DFT results

r2SCAN+rVV10 run on alpha-Zn3P2 (P42/nmc) finished: cohesive energy = 2.68 eV per atom
r²SCAN run on cubic perovskite ZrBaO3 finished: cohesive energy = 6.85 eV per atom
r2SCAN+rVV10 run on NaYbS2 (R-3m) finished: cohesive energy = 4.31 eV per atom
r²SCAN run on half-Heusler ZrNiSn (F-43m) finished: cohesive energy = 5.26 eV per atom